Formula	Symmetry	Method	Result
NY3Zn	Cmcm	PBEsol	conventional cell volume (Z = 4) 413.1 Å³
GeN8Si2SnZn4	P1	PBEsol	conventional cell volume (16 atoms) 180.5 Å³
CsCuK2O2	I4/mmm	r2SCAN	conventional cell volume (Z = 2) 268.9 Å³
Br2Mg	R-3m	LDA	conventional cell volume (hexagonal axes, Z = 3) 226.5 Å³; volume per atom 25.17 Å³
Ba2ZnAsBi	P21/m	r2SCAN	conventional cell volume (Z = 2) 363.1 Å³
CNReZr2	P4/nmm	r2SCAN	conventional cell volume 130.0 Å³; number of atoms in the cell 10
MgO4Sc2	R3m	MACE-MPA-0 (machine-learned potential)	conventional cell volume (hexagonal axes) 261.5 Å³; number of formula units Z 3; volume per atom 12.45 Å³
tetragonal Ru2Si3	-	PET-MAD-S 1.6 (machine-learned potential)	conventional cell volume 275.8 Å³; number of atoms in the cell 20